First-principles data

According to r2SCAN+U, BaYFeO₄ in Pnma, orthorhombic has an electron density-of-states effective mass of 6.0 m_e, a N_C (300 K) of 3.6e+20 cm⁻³, a separation between the lowest conduction band and the next one of the same spin of 0.00 eV, an energy of the opposite-spin conduction band minimum above the CBM of 0.06 eV, an effective mass of a hole (m*_h) of 2.1 m_e and a valence-band density-of-states effective mass of 3.5 m_e.
At the DFT-r2SCAN level, Fr₂LiTlF₆ in Fm3̄m, cubic shows an electron density-of-states effective mass of 0.78 m_e, a N_C (300 K) of 1.7e+19 cm⁻³, an energy difference between the first and second conduction bands of 4.81 eV, an effective mass of a hole (m*_h) of 2.8 m_e, a valence-band density-of-states effective mass of 5.4 m_e and an effective density of states in the valence band at 300 K of 3.1e+20 cm⁻³.
According to r2SCAN+rVV10, C5H12MgN2O9 in P-1 has an electron density-of-states effective mass of 10 m_e, a N_C (300 K) of 8.3e+20 cm⁻³, an energy difference between the first and second conduction bands of 0.05 eV, an effective mass of a hole (m*_h) of 6.6 m_e, a valence-band density-of-states effective mass of 7.9 m_e and an effective density of states in the valence band at 300 K of 5.6e+20 cm⁻³.
At the r2SCAN+rVV10 level, C₁₁H₁₂O₅ in P1, triclinic shows an electron density-of-states effective mass of 3.3 m_e, a N_C (300 K) of 1.5e+20 cm⁻³, an energy difference between the first and second conduction bands of 0.25 eV, an effective mass of a hole (m*_h) of 4.9 m_e, a valence-band density-of-states effective mass of 7.6 m_e and an effective density of states in the valence band at 300 K of 5.2e+20 cm⁻³.
According to DFT-r2SCAN, Hf2TiNi4Sb4 in I-42m has an electron density-of-states effective mass of 2.1 m_e, a N_C (300 K) of 7.9e+19 cm⁻³, an energy difference between the first and second conduction bands of 0.00 eV, an effective mass of a hole (m*_h) of 0.65 m_e, a valence-band density-of-states effective mass of 1.9 m_e and an effective density of states in the valence band at 300 K of 6.8e+19 cm⁻³.
At the r2SCAN+rVV10 level, C₁₁H₁₉Cl₂FeN₂PS in P1̄, triclinic shows an electron density-of-states effective mass of 11 m_e, a N_C (300 K) of 8.8e+20 cm⁻³, a separation between the lowest conduction band and the next one of the same spin of 0.02 eV, an energy of the opposite-spin conduction band minimum above the CBM of 0.63 eV, a valence-band density-of-states effective mass of 16 m_e and an effective density of states in the valence band at 300 K of 1.6e+21 cm⁻³.
At the DFT-r2SCAN level, PbZrO3 in Pbam shows an electron density-of-states effective mass of 0.42 m_e, a N_C (300 K) of 6.7e+18 cm⁻³, an energy difference between the first and second conduction bands of 0.47 eV, an effective mass of a hole (m*_h) of 0.87 m_e, a valence-band density-of-states effective mass of 1.4 m_e and an effective density of states in the valence band at 300 K of 4.2e+19 cm⁻³.
According to r2SCAN+U, Fe2SiO4 in Pnma has an electron density-of-states effective mass of 1.6 m_e, a N_C (300 K) of 5e+19 cm⁻³, a separation between the lowest conduction band and the next one of the same spin of 0.20 eV, an effective mass of a hole (m*_h) of 33 m_e, a valence-band density-of-states effective mass of 16 m_e and an effective density of states in the valence band at 300 K of 1.6e+21 cm⁻³.